According to r2SCAN with HSE06 band edges, N on O's site in Ag2InAlO4 (space group P-3m1) (site 2d at 1/3 2/3 0.09) (remark: further charges may be stable) has a transition level above valence band (0/-1) of 0.81 eV and a transition level below conduction band (0/-1) of 1.24 eV.
According to r2SCAN with HSE06 band edges, antisite molybdenum on the magnesium sublattice in double perovskite Ba$_2$MgMoO$_6$ (remark: further charges may be stable) has a transition level above valence band (+4/+3) of 2.92 eV and a transition level below conduction band (+4/+3) of 0.53 eV.
At the r2SCAN with HSE06 band edges level, a missing oxygen atom in antifluorite lithium oxide (remark: further charges may be stable) shows a transition level above valence band (+2/+1) of 2.12 eV, a transition level below conduction band (+2/+1) of 4.54 eV, a transition level above valence band (+1/0) of 3.79 eV and a transition level below conduction band (+1/0) of 2.87 eV.
According to r2SCAN with HSE06 band edges, interstitial H in Cu2Al2TeS3 (space group C2) has a transition level above valence band (+1/0) of 0.86 eV, a transition level below conduction band (+1/0) of 1.52 eV, a transition level above valence band (0/-1) of 1.21 eV and a transition level below conduction band (0/-1) of 1.17 eV.
According to HSE06 hybrid DFT, As on Te's site in InSiTe3 (space group C2/m) (site 8j at 0.24 0.17 0.74) has a transition level above valence band (+1/-1) of 0.27 eV and a transition level below conduction band (+1/-1) of 0.83 eV.
At the HSE06 hybrid DFT level, a hydrogen interstitial in monoclinic ordered CuAlSe$_{1.5}$S$_{0.5}$ (space group C2) shows a transition level above valence band (+1/-1) of 0.95 eV and a transition level below conduction band (+1/-1) of 1.51 eV.
At the r2SCAN with HSE06 band edges level, a missing zinc atom in orthorhombic Mg$_2$ZnO$_3$ (space group Cmc2$_1$) shows a transition level above valence band (-1/-2) of 2.80 eV and a transition level below conduction band (-1/-2) of 1.50 eV.
According to HSE06 hybrid DFT, germanium-site arsenic in monoclinic ordered Ge$_{0.4375}$Si$_{0.5625}$ (space group Pm) (on the 1b lattice site at 0.38, 0.5, 1.0) (remark: further charges may be stable) has a transition level above valence band (+1/0) of 0.96 eV and a transition level below conduction band (+1/0) of 0.03 eV.
According to HSE06 hybrid DFT, nitrogen-site silicon in wurtzite-derived Mg$_2$PN$_3$ (on the 8b lattice site at 0.14, 0.2, 0.55) has a transition level above valence band (+3/+2) of 0.58 eV, a transition level below conduction band (+3/+2) of 4.49 eV, a transition level above valence band (+2/+1) of 1.15 eV, a transition level below conduction band (+2/+1) of 3.91 eV, a transition level above valence band (+1/0) of 1.53 eV and a transition level below conduction band (+1/0) of 3.54 eV.
According to r2SCAN with HSE06 band edges, bismuth-site tin in rhombohedral CsBiF$_6$ (cesium hexafluorobismuthate) (space group R$\bar{3}$) (remark: further charges may be stable) has a transition level above valence band (0/-1) of 3.61 eV and a transition level below conduction band (0/-1) of 1.79 eV.
According to HSE06 hybrid DFT, a defect pair of zirconium-site lanthanum and hafnium-site tungsten in ordered Hf$_{0.5}$Zr$_{0.5}$O$_2$ (space group Pc) (modeled as an ordered alloy) (remark: some electrons of La_Zr–W_Hf(-5) may be the host's own; La_Zr–W_Hf(-5) may not be converged; La_Zr–W_Hf(-7) may not be converged; some electrons of La_Zr–W_Hf(-7) may be the host's own; the host may rearrange around La_Zr–W_Hf(-7)) has a transition level above valence band (-5/-7) of 5.57 eV and a transition level below conduction band (-5/-7) of 0.01 eV.
At the HSE06 hybrid DFT level, a missing zinc atom in tetragonal ordered Mg$_{0.5}$Cd$_{0.25}$Zn$_{0.25}$S (space group I$\bar{4}$2m) (remark: further charges may be stable) shows a transition level above valence band (+2/0) of 0.89 eV, a transition level below conduction band (+2/0) of 2.57 eV, a transition level above valence band (0/-2) of 1.57 eV and a transition level below conduction band (0/-2) of 1.89 eV.
At the DD-RSH-CAM level, sulfur-site nitrogen in rhombohedral ordered Mg$_{0.5}$Zn$_{0.5}$Se$_{0.5}$S$_{0.5}$ (space group R3m) (remark: further charges may be stable) shows a transition level above valence band (+1/0) of 0.32 eV, a transition level below conduction band (+1/0) of 3.54 eV, a transition level above valence band (0/-1) of 0.76 eV and a transition level below conduction band (0/-1) of 3.10 eV.
According to HSE06 hybrid DFT, Dy on W's site in WMoSe2S2 (space group P-6m2) (remark: further charges may be stable; 4f levels left out) has a transition level above valence band (0/-1) of 0.09 eV and a transition level below conduction band (0/-1) of 1.17 eV.
At the DD-RSH-CAM level, a missing oxygen atom in orthorhombic LaOS (space group Cmce) shows a transition level above valence band (+2/0) of 0.67 eV and a transition level below conduction band (+2/0) of 2.35 eV.
According to HSE06 hybrid DFT, a sulfur interstitial in monoclinic Tl$_3$BS$_3$ (space group P2$_1$/m) has a transition level above valence band (0/-2) of 1.19 eV and a transition level below conduction band (0/-2) of 0.57 eV.